With HSE06 with spin-orbit coupling, we obtain for BeIn2SnAs2P2 [Fmm2] a DOS effective mass of electrons in the n region of 0.30 mₑ and a calculated Eg^dir − Eg of 0.00 eV.